Within r2SCAN meta-GGA, V5Ni4Pt (P4/mmm) is found to have a unit cell volume of 122.8 Å³ and a number of atoms in the cell of 10.
Within GGA-PBE, Cd2HgZn2Se5 (Cm) is found to have a cell volume (20 atoms) of 546.7 Å³ and a volume per atom of 27.34 Å³.